DFT results

Task: estimate the r²SCAN+rVV10 result for Ba3GeTe4 (Pmn21).
Answer: me* (DOS) 1.4 mₑ, Nc at room temperature 4.3e+19 per cm³, CB1–CB2 separation 0.00 eV, hole eff. mass 1.1 mₑ, hole DOS effective mass 1.8 mₑ and effective density of states for holes at room temperature 5.9e+19 per cm³